Computed values

[vdW-DF] GeHfO4 (Cmmm): θD^el = 548.8 K